Computed values

According to r2SCAN+rVV10, Ba4AgBi8 (space group No. 25) has a DOS at the Fermi level (SOC included) of 0.37 per eV per atom.

According to r²SCAN, a (100)-oriented Mg3Ni20B6 surface (space group No. 225) (no spin) has an E_surf of 2.4 J/m².

At the r2SCAN+U level, Mg14FeCrO16 (space group No. 47) shows a Vzz at the Fe nucleus of 17.0 ×10²¹ V/m², an asymmetry parameter of the electric field gradient at Fe of 0.29, a Vzz at the Cr nucleus of -8.62 ×10²¹ V/m², an asymmetry parameter of the electric field gradient at Cr of 0.78, a Cr quadrupolar coupling constant CQ (absolute value) of 31.3 MHz and a highest nuclear quadrupole resonance frequency of chromium of 17.2 MHz.

According to r²SCAN, a (110)-oriented Cu2CdSiSe2S2 surface (space group No. 31) has an E_surf of 0.3 J/m².